Crystal & Space group & Case & experiment & Theory & Remark & Result \\
\hline
FeCdO3 & P-1, No. 2 & - & - & r2SCAN+U & - & energy relative to competing phases 74 meV per atom \\
MgSr2Si & P4/nmm, No. 129 & - & - & DFT (r2SCAN) & - & formation energy per atom -0.33 eV atom⁻¹ \\
ordered Ga0.5Al0.5P0.25Sb0.75 & R3m, No. 160 & - & - & DFT-PBEsol & - & lattice parameter along the a axis 4.231 Å; c 41.47 Å \\
RbGeIO6 & P312, No. 149 & - & - & r2SCAN+rVV10 & - & density ρ 4.56 g/cm^3; energy relative to competing phases 28 meV per atom; E_coh 3.81 eV atom⁻¹ \\
ordered ZrS0.5Se1.5 & P3m1, No. 156 & - & - & PBE+D3(BJ) & - & elastic constant C33 47.97 GPa; elastic constant C44 14.26 GPa \\
cubic perovskite rubidium magnesium fluoride & - & - & - & r2SCAN+D3(BJ) & - & formation energy per atom -3.58 eV atom⁻¹ \\
Ni2KAs2 & I4/mmm, No. 139 & - & - & DFT-PBEsol & - & net magnetic moment μ 0.00 Bohr magnetons per atom \\
FeSi-type AlPt & - & - & - & DFT-PBEsol & - & electron-phonon mass enhancement parameter λ 0.164; electron MFP at 300 K 17.69 nm \\
ScTiN2 & R-3m & - & - & anisotropic Eliashberg theory in r2SCAN & - & Tc within anisotropic Migdal-Eliashberg theory at the r2SCAN level 2.1 K \\
Ta3Au & Pm-3n & on the lattice of Zr3Au & - & DFT-PBEsol & - & mean nearest-neighbor separation 2.804 Å; average Ta-site bond length (14 nearest neighbors) 3.166 Å \\
WVC & I-4m2, No. 119 & - & - & DFT (r2SCAN) & - & ρλ product along [001] 31.28 10⁻¹⁶ Ω m² \\
TlCsF2 & R-3m, No. 166 & - & - & DFT (r2SCAN) & - & atomic volume 24.2 Å^3/atom \\
GaSc2N3 & I4/mmm, No. 139 & - & - & DFT-PBEsol & - & softest optical mode frequency at q = 0 (negative if unstable) 68.20 cm-1 \\
LiSeCN & Pnma, No. 62 & - & - & DFT (r2SCAN) & - & density ρ 2.77 g/cm^3; energy relative to competing phases 224 meV per atom; E_coh 4.44 eV atom⁻¹ \\
AuAgRb2Te2 & P2/m, No. 10 & - & - & DFT (r2SCAN) & - & formation energy per atom -0.76 eV atom⁻¹ \\
Li7Si2 & P-3m1, No. 164 & - & - & hybrid DFT (HSE06) & - & theoretical E_gap 0.00 eV \\
WTaKO6 & R3m, No. 160 & - & - & DFT (r2SCAN) & - & atomic volume 13.3 Å^3/atom \\
EuCO3 (europium(II) carbonate) & R-3c, No. 167 & - & - & r2SCAN+U, with Eu²⁺ and U = 5 eV & - & energy position of the first unoccupied 4f state from r²SCAN+U 12.8 eV; r2SCAN+U energy of the highest occupied 4f state 2.3 eV \\
LiF & Fm-3m & +1% biaxial strain in the (111) plane, other dimensions held & - & SCAN & - & electron effective mass 0.86 m_e \\
As3F13 & P1, No. 1 & - & - & r2SCAN+D4 & - & net magnetic moment μ 0.00 Bohr magnetons per atom \\
HfSi2 (hafnium disilicide) & C2/c, No. 15 & substitutional Al impurity at the Si site (AlSi) (next to 4 Hf and 4 Si), substitution level 1/20 & - & DFT-PBEsol & - & substitutional energy 0.11 eV \\
Na2RuO3 & C2/m & - & - & DFT (r2SCAN) & doubtful: it includes the strain energy of another functional's geometry & formation energy per atom -1.57 eV atom⁻¹ \\
SnHgSr2 & Fm-3m, No. 225 & - & - & r2SCAN+rVV10 & - & density ρ 6.42 g/cm^3; energy relative to competing phases -43 meV per atom; E_coh 2.78 eV atom⁻¹ \\
MnSrO2 & Cmc2_1, No. 36 & double counting: following, kelvin: 600 & - & PBEsol+DMFT at 600 K & - & proportion of states on the magnetic ions at the poorer edge of the DMFT band gap, defined as 0 if the gap is absent or set by a broad band 0.0 %; DMFT average long-lived local moment per Mn atom 4.8 μ_B \\
SrPt2 & Fd-3m & - & - & DFT (LDA) & - & atomic volume 19.0 Å^3/atom \\
TaRbO2Cl2 & P4/mmm, No. 123 & gap: G0W0 & - & the Bethe-Salpeter equation (on r2SCAN's bands) & - & lowest singlet exciton binding energy from the Bethe–Salpeter equation 0.990 eV; energy of the first bright exciton relative to the lowest singlet exciton 342 meV; polarization-maximized oscillator strength of the lowest bright excitonic transition 14.7 per nm³; ΔEST 18.5 meV \\
zinc-blende BP & F-43m & -1.5% biaxial strain in the (111) plane & unstrained BP (zincblende, F-43m): electron mass 0.67 m_e (300 K) & DFT (r2SCAN) & - & electron effective mass 0.31 m_e \\
Al2ScYN4 & P4mm, No. 99 & - & - & DFT-PBEsol & - & atomic volume 10.9 Å^3/atom \\
ordered Ge0.25Si0.75 & P-4m2, No. 115 & under biaxial strain of +3.6% in the (110) plane & - & GFN1-xTB (tight binding) & - & atomic volume 23.4 Å^3/atom \\
NaRh2H2 & I4/mmm & - & - & DFT (r2SCAN) & the magnetic order is undecided & net magnetic moment μ 0.00 Bohr magnetons per atom \\
TaIn2Cl6 & I4/mmm, No. 139 & - & - & r2SCAN+rVV10 & - & net magnetic moment μ 0.00 Bohr magnetons per atom \\
diamond cubic tin & - & - & - & DFT (r2SCAN) & - & mean density of states in a window of roughly ±0.2 eV centred on EF 0.025 states/eV per atom \\